Calculations on the point defect Rh_Ti in half-Heusler PtTiGe in F-43m, cubic (1 in every 8 substituted) with r2SCAN meta-GGA yield a calculated ε(lowest unoccupied) − ε(highest occupied) of 0.000 eV.